DFT results

We ran DFT-PBEsol on InO4ScZn [R3m] and found that its unit cell volume (hexagonal axes, Z = 3) is 262.8 Å³.
We ran DFT-r2SCAN on In2Ge2O7 [Fd-3m] and found that its unit cell volume (88 atoms) is 928.0 Å³.
We ran DFT-PBEsol on CoRuSi4 [R-3m] and found that its unit cell volume (hexagonal axes) is 245.0 Å³ and its number of formula units Z is 3.
When LiPt7 [Fm-3m] is calculated with DFT-PBEsol, the unit cell volume (Z = 4) is 465.6 Å³.
When MoN [P63/mmc] is calculated with DFT-r2SCAN, the unit cell volume is 80.23 Å³, the number of formula units Z is 4 and the volume per atom is 10.03 Å³.
We ran optB86b-vdW on In2BC2 [I4/mmm] and found that its unit cell volume (Z = 2) is 136.2 Å³.
We ran DFT-HSE06 on Zn3BiClI2 [Pm] and found that its unit cell volume (Z = 1) is 237.4 Å³.
We ran DFT-PBEsol on Hf2N5Ti2Zr [Imm2] and found that its unit cell volume is 214.0 Å³ and its number of formula units Z is 2.